Sr6GeO8 in Fm-3m was studied in r²SCAN, where its isochoric heat capacity (50 K) equals 61 J/(mol K), its isochoric heat capacity (100 K) equals 160 J/(mol K), its isochoric heat capacity (200 K) equals 278 J/(mol K), its isochoric heat capacity (298 K) equals 322 J/(mol K), its isochoric heat capacity (600 K) equals 360 J/(mol K) and its isochoric heat capacity (1000 K) equals 369 J/(mol K).
Within PET-OMAD-S (machine-learned potential), InScO3 in P63/mmc is found to have a lowest optical phonon at the zone centre (negative if imaginary) of 69.93 cm⁻¹, a mean linear thermal expansion coefficient at 300 K of 5.857 10⁻⁶/K, a thermal expansion coefficient across the c axis at 300 K of 5.152 10⁻⁶/K, a thermal expansion coefficient along the c axis at 300 K of 7.269 10⁻⁶/K, a mean Grüneisen parameter at 300 K of 1.080 and a heat capacity at constant pressure at 300 K of 99.15 J/(mol K).
Within PBEsol, Ga2Al2N3As in Cmm2 is found to have a lowest optical phonon at the zone centre (negative if imaginary) of 130.8 cm⁻¹, a mean linear thermal expansion coefficient at 300 K of 5.147 10⁻⁶/K, a mean Grüneisen parameter at 300 K of 0.916, a heat capacity at constant pressure at 300 K of 154.40 J/(mol K) and an entropy at 298.15 K of 151.12 J/(mol K).
Within r²SCAN, DyBi₂O₄Br in P4/mmm, tetragonal is found to have a vibrational entropy (50 K) of 28.8 J/(mol K), a vibrational entropy (100 K) of 80.8 J/(mol K), a vibrational entropy (200 K) of 164.8 J/(mol K), a vibrational entropy (298 K) of 228.8 J/(mol K), a vibrational entropy (600 K) of 356.8 J/(mol K) and a vibrational entropy (1000 K) of 456.0 J/(mol K).
LaYV₂O₈ in I4̄m2, tetragonal was studied in PBEsol, where its mean linear thermal expansion coefficient at 300 K equals 3.646 10⁻⁶/K, its mean Grüneisen parameter at 300 K equals 0.601, its heat capacity at constant pressure at 300 K equals 226.2 J/(mol K) and its entropy at 298.15 K equals 245.3 J/(mol K).
Tb₂O₂S in P3̄m1, trigonal was studied in r²SCAN, where its vibrational entropy (50 K) equals 9.0 J/(mol K), its vibrational entropy (100 K) equals 33.0 J/(mol K), its vibrational entropy (200 K) equals 82.5 J/(mol K), its vibrational entropy (298 K) equals 121.5 J/(mol K), its vibrational entropy (600 K) equals 201.0 J/(mol K) and its vibrational entropy (1000 K) equals 263.0 J/(mol K).
CaMgBi3 in Pbcm was studied in r2SCAN+rVV10, where its energy above hull equals 109 meV/atom, its cohesive energy equals 2.77 eV/atom, its states at Fermi level equals 0.48 per eV per atom, its unenhanced Sommerfeld coefficient equals 5.65 mJ/(mol K²), its density equals 7.87 g/cm³ and its formation energy with spin-orbit coupling equals -0.421 eV/atom.
Within r²SCAN, KYSiS4 in P21 is found to have a vibrational entropy (50 K) of 23.1 J/(mol K), a vibrational entropy (100 K) of 70.7 J/(mol K), a vibrational entropy (200 K) of 150.5 J/(mol K), a vibrational entropy (298 K) of 208.6 J/(mol K), a vibrational entropy (600 K) of 322.7 J/(mol K) and a vibrational entropy (1000 K) of 409.5 J/(mol K).